Formula  Space group  Method  Result
Ba1 Se3  P-421m  HISS  conventional cell volume 228.9 Å³; number of formula units Z 2
Bi1 Li1 S2  R-3m  DFT-PBEsol  conventional cell volume (hexagonal axes) 249.6 Å³; number of atoms in the cell 12; volume per atom 20.80 Å³
Ag3 K1 Se2  P-3m1  DFT-r2SCAN  conventional cell volume 178.9 Å³; number of atoms in the cell 6; volume per atom 29.81 Å³
Pt1 Sb2 Sr6  P-62m  r²SCAN+rVV10  conventional cell volume 312.8 Å³; number of atoms in the cell 9
Au1 Ni1 Sr2  P63/mmc  DFT-PBEsol  conventional cell volume (Z = 2) 250.0 Å³; volume per atom 31.25 Å³
F6 Na1 Sc1 Tl2  Fm-3m  DFT-r2SCAN  conventional cell volume (Z = 4) 630.4 Å³; volume per atom 15.76 Å³
theta-CuAl2  I4/mcm  revTPSS  conventional cell volume 173.0 Å³; number of atoms in the cell 12; volume per atom 14.42 Å³
Ca1 Ga2  R-3m  AM05  conventional cell volume (hexagonal axes) 215.1 Å³; number of formula units Z 3; volume per atom 23.90 Å³